{"formula": "simple cubic arsenic", "xc": "r2SCAN meta-GGA", "remark": "doubtful", "electronic density of states near the Fermi level (within about 0.4 eV) [states/eV per atom]": 0.246}
{"formula": "IrPdO4", "sg": "Cmmm", "xc": "r2SCAN meta-GGA", "electronic density of states near the Fermi level (within about 0.4 eV) [states/eV per atom]": 0.358, "spin polarization ratio near the Fermi energy [%]": 4.31, "largest single-site spin moment (m_max) [μ_B]": 0.503}